Calculated properties

Formula; Symmetry; System; Method; Remark; Result
Y2Pd3CuSn4; P-4m2; -; r2SCAN meta-GGA; -; "imaginary part of the interband dielectric function at 3 eV 11; imaginary part of the interband dielectric function at 5 eV 7.6"
Sb2OSe2; P4/nmm; -; vdW-DF-cx; -; total magnetic moment per atom 0.00 μ_B/atom
Ni4Rh5; I4/mmm; -; r2SCAN with spin–orbit coupling; -; "magnetocrystalline anisotropy constant 1.02 MJ/m³; magnetic anisotropy ΔE 0.080 meV per magnetic atom; magnetic anisotropy field HK 3.3 T; magnetic hardness parameter 1.45; theoretical limit of the magnetic energy product (BH)_max 122 kJ/m³; spin-only saturation magnetization μ₀M_s 0.78 T"
Ti8InPbSn2; Imm2; -; r2SCAN-L; -; electronic density of states near the Fermi level (within about 0.4 eV) 0.985 states/eV per atom
ordered Zr0.5Ti0.5I2; Cm; two-dimensional (2D) nanosheet, 1 layer; r2SCAN+D3(BJ)-ATM+SOC; doubtful: it includes the strain energy of another functional's geometry; E_f -1.10 eV per atom
NbPt2 on top of Ge(001); -; -; r2SCAN with HSE06 band edges; this method failed its lab check; "Ec − EF at the interface 0.66 eV; EF − Ev at the interface -0.01 eV"
TlAgPa2N4; P-3m1; -; r2SCAN meta-GGA; -; total magnetic moment per atom 0.00 μ_B/atom
ordered Mg0.5Cd0.5Te; P3m1; Cd_i, in the growth that favours it most; r2SCAN+rVV10 with HSE06 band edges; further charges may be stable; "formation energy in the +2 charge state with the Fermi level at the valence band maximum -0.63 eV; formation energy in the +1 charge state with the Fermi level at the valence band maximum 0.30 eV; formation energy in the 0 charge state with the Fermi level at the valence band maximum 1.58 eV"
Ba3P2S8; P-3m1; -; r2SCAN meta-GGA; -; total magnetic moment per atom 0.00 μ_B/atom
HgW2SeS3; P2/m; -; HSE06 hybrid DFT; -; theoretical band-gap energy 0.54 eV
InGa2N3; Cmc2_1; Ga_i; r2SCAN with HSE06 band edges; -; "(+1/0) thermodynamic transition level above the valence band edge 2.15 eV; donor ionization energy (+1/0) 0.02 eV"
Cu2Ag2Sn; P2_1/m; -; r2SCAN+rVV10; -; "crystal density 9.73 g/cc; energy relative to competing phases 86 meV/atom; cohesive energy (E_coh) 3.53 eV per atom; density of states at the Fermi level 0.26 per eV per atom"
Zn2SnSiN4; Pmn21; -; r2SCAN meta-GGA; -; "work of adhesion at the interface with Ag(111) calculated with the r2SCAN functional 0.86 J/m2; interface energy γ_int with the (111) face of silver from r²SCAN 1.26 J/m2; Wad/W_coh with Ag(111) (r2SCAN) 0.47"
MoPt9Cu2; P4/mmm; -; r2SCAN meta-GGA; -; product of resistivity and electron mean free path along the least favourable axis 15.3 ×10⁻¹⁶ Ω m²
UMoO5; Pcca; -; r2SCAN+U; -; electron band mass 12.00 m_e
ordered SrSiAs0.5P1.5; C2; -; DFT (PBEsol); -; bulk modulus B 56 GPa
RuRh2Al3; P4/mmm; -; r2SCAN meta-GGA; -; "real part of the dielectric function at 633 nm 0.57; imaginary permittivity ε″ at 633 nm 13"
C10H6Cl2N2S2; P-1; -; r2SCAN+rVV10 shifted to the HSE06 gap; -; "static refractive index n(0) 1.99; electronic dielectric constant 3.94; refractive index n (λ = 589 nm) 2.09; Δn(λ → ∞) 0.558; optical birefringence at 589 nm 0.700; Abbe value 11"
CaSbTe2F; P4/nmm; -; r2SCAN+rVV10; -; "imaginary part of the interband dielectric function at 3 eV 4.8; imaginary part of the interband dielectric function at 5 eV 6.5"
Ti2MnRu3; P4/mmm; -; PBEsol+DMFT; -; "largest screened d-shell local moment in the paramagnetic phase 3.379 μB; largest instantaneous d-shell magnetic moment 3.595 μB"
CsAg2AuS2; C2/m; -; r2SCAN+rVV10; -; "nearest-neighbour bond length d(Au–S) 2.33 angstrom; nearest-neighbour bond length d(Ag–S) 2.39 angstrom; nearest-neighbour bond length d(Cs–S) 3.61 angstrom"
ZnAl3; Pm-3m; -; r2SCAN meta-GGA; -; D(EF) 0.35 per eV per atom
MoB; P2_1/m; -; DFT (PBEsol); -; electronic density of states near the Fermi level (within about 0.4 eV) 0.436 states/eV per atom
MgZnAl2GeTe3; P2_1; -; HSE06 hybrid DFT; -; mean atomic volume 29.0 A^3/atom
LuU4O4S5; I4/mmm; -; r2SCAN meta-GGA; -; total magnetic moment per atom 0.63 μ_B/atom
Lu4HfO8; Cmc21; -; PBE0; -; mean atomic volume 15.3 A^3/atom
MgZr2Pt9; P4/mmm; -; r2SCAN meta-GGA; -; "bare conduction-electron plasma energy Ep 3.75 eV; lowest of the three principal unscreened plasma energies 3.58 eV; lowest volume plasmon energy Ep 23.90 eV; solar absorptance of an opaque sample 43 %; visible transmittance T_vis at a film thickness of 10 nm 11 %; width of the energy range where the principal components of Re ε differ in sign 0.00 eV"
RbAlBr4; Pnma; -; r2SCAN+rVV10 shifted to the HSE06 gap; -; "direct-transition absorption onset at α = 1 × 10⁴ cm⁻¹ 5.79 eV; theoretical onset energy in excess of the band gap Eg 0.27 eV; direct-transition absorption onset at α = 10 × 10⁴ cm⁻¹ 6.44 eV; direct absorption coefficient at 589 nm 0.00 per μm; ideal PCE at 0.5 μm absorber thickness (direct transitions only) 0.0 %"
Ti3NbCo8Al4; Pm-3m; -; MACE-MPA-0 (machine-learned potential); -; "S-wave velocity of the polycrystalline material 3.619 km/s; Debye temperature from elastic wave velocities 518.3 K"
Pt(111) on top of rutile-type GeO2(100); -; -; r2SCAN+rVV10; this method failed a lab check: a work of adhesion's change between two substrates; "separation work 0.55 J/m2; work of adhesion (capped at twice the metal surface energy) 0.55 J/m2; equilibrium contact angle 137 °"
scrutinyite (PbO2); -; +3.6% shear strain between [001] and [100]; GAM; -; lowest zone-center optical phonon frequency (negative if imaginary) 77.99 cm-1
Cr2PaSbO8; I-4m2; -; r2SCAN+U; -; "E_above_hull 324 meV/atom; crystal density 6.06 g/cc; formation energy E_f calculated with spin–orbit coupling (SOC) -2.330 eV per atom"